We ran DFT (r2SCAN) on tetragonal TcFe₂B (I4̄, no. 82) and found that its unit cell volume is 342.7 Å³, its number of atoms in the cell is 32 and its volume per atom is 10.71 Å³.
We ran rVV10 on CTe2 (P42/mnm) and found that its cell volume is 210.3 Å³ and its number of atoms in the cell is 6.
We ran DFT (r2SCAN) on rhombohedral Sc₆Zr₂WC₈ (R3̄, no. 148) and found that its unit cell volume (hexagonal axes) is 680.9 Å³ and its number of atoms in the cell is 51.
We ran DFT (r2SCAN) on orthorhombic Fe₃N₂S (Cmc2₁, no. 36) and found that its unit cell volume is 314.4 Å³, its number of formula units Z is 4 and its volume per atom is 13.10 Å³.
We ran DFT (PBE) on monoclinic Ge₃SiO₈ (P2/m, no. 10) and found that its unit cell volume (12 atoms) is 112.2 Å³ and its volume per atom is 9.348 Å³.
When Ti4Si2N7 (P-3m1) is calculated with DFT (PBEsol), the volume of the unit cell is 128.2 Å³ and the number of formula units Z is 1.
We ran r2SCAN+rVV10 on RbYZnBr6 (P312) and found that its volume of the unit cell (Z = 1) is 314.4 Å³.
When orthorhombic CsCaCuSe₂ (Cmme, no. 67) is calculated with DFT (PBEsol), the conventional cell volume is 642.9 Å³, the number of formula units Z is 4 and the volume per atom is 32.14 Å³.
We ran r2SCAN+rVV10 on CdCr₂Se₄ spinel and found that its cell volume V (Z = 8) is 1246 Å³ and its volume per atom is 22.25 Å³.
When monoclinic CuCo₆Ni (Pm, no. 6) is calculated with PET-OMat-S (machine-learned potential), the volume of the conventional unit cell (Z = 1) is 87.73 Å³ and the volume per atom is 10.97 Å³.
We ran PBE0 on tetragonal CeCu₂Si₂ (I4/mmm, no. 139) and found that its unit cell volume (10 atoms) is 167.2 Å³.
When orthorhombic KNaTeS₂ (Cmc2₁, no. 36) is calculated with r2SCAN+rVV10, the volume of the conventional unit cell (20 atoms) is 527.2 Å³.
When orthorhombic Zr₃Ru₂Cu (Cmmm, no. 65) is calculated with PET-OMat-S (machine-learned potential), the volume of the unit cell is 210.2 Å³ and the number of atoms in the cell is 12.
When trigonal ZnRe₂O₈ (P3̄m1, no. 164) is calculated with SevenNet-l3i5+D3(BJ) (machine-learned potential), the unit cell volume is 180.4 Å³ and the number of atoms in the cell is 11.
We ran DFT (r2SCAN) on monoclinic In₂AlBN₄ (Pm, no. 6) and found that its unit cell volume is 91.62 Å³ and its number of atoms in the cell is 8.
When Ti4Ge2Ni3Si3 (C2) is calculated with DFT (PBEsol), the conventional cell volume is 329.9 Å³ and the number of atoms in the cell is 24.
We ran MACE-MPA-0 (machine-learned potential) on orthorhombic Ca₂SnO₄ (Cmce, no. 64) and found that its unit cell volume is 393.0 Å³ and its number of formula units Z is 4.
When hexagonal La₂TbTiO₆ (P6̄2m, no. 189) is calculated with r2SCAN+U, the cell volume is 476.7 Å³ and the number of formula units Z is 3.
When cubic K₃NaNb₄O₁₂ (Im3̄m, no. 229) is calculated with SevenNet-l3i5+D3(BJ) (machine-learned potential), the volume of the unit cell is 521.2 Å³ and the number of formula units Z is 2.
When Hf2As (I4/mmm) is calculated with r2SCAN+SOC, the unit cell volume (Z = 2) is 116.5 Å³.
When rhombohedral Ba₄IrS₆ (R3̄c, no. 167) is calculated with LAK, the unit cell volume (hexagonal axes) is 1858 Å³, the number of formula units Z is 6 and the volume per atom is 28.16 Å³.
When hexagonal HfZrN₂ (P6̄m2, no. 187) is calculated with PET-MAD-S 1.6 (machine-learned potential), the volume of the conventional unit cell is 47.08 Å³, the number of formula units Z is 1 and the volume per atom is 11.77 Å³.
When rhombohedral SnSTe (R3m, no. 160) is calculated with r2SCAN+D3(BJ), the volume of the unit cell (hexagonal axes, 9 atoms) is 240.1 Å³ and the volume per atom is 26.68 Å³.
We ran DFT (r2SCAN) on hexagonal Y₂MnIr₃ (P6₃/mmc, no. 194) and found that its unit-cell volume is 213.5 Å³ and its number of atoms in the cell is 12.
We ran DFT (r2SCAN) on tetragonal Nd₂MgGe₂ (P4/mbm, no. 127) and found that its unit cell volume (10 atoms) is 244.8 Å³.
When Sc4CoCu3 (P4/mmm) is calculated with DFT (r2SCAN), the volume of the conventional unit cell (8 atoms) is 133.2 Å³ and the volume per atom is 16.64 Å³.
We ran r2SCAN+D3(BJ) on monoclinic C₄F₁₂O₅Sb₂ (C2/c, no. 15) and found that its unit cell volume (92 atoms) is 1283 Å³.
We ran DFT (r2SCAN) on tetragonal TiNbIr₆ (P4/mmm, no. 123) and found that its cell volume V is 116.4 Å³ and its number of atoms in the cell is 8.
We ran DFT (r2SCAN) on orthorhombic Pd₂GeSi (Pmc2₁, no. 26) and found that its unit cell volume is 123.9 Å³ and its number of atoms in the cell is 8.
We ran DFT (r2SCAN) on Al2PAs (I-42d) and found that its unit cell volume (16 atoms) is 346.1 Å³ and its volume per atom is 21.63 Å³.
When cubic FeIrGe (F4̄3m, no. 216) is calculated with DFT (PBE), the unit cell volume is 196.9 Å³ and the number of atoms in the cell is 12.
When Na2Li2BaP2 (R-3m) is calculated with DFT (LDA), the unit cell volume (hexagonal axes, Z = 3) is 441.3 Å³.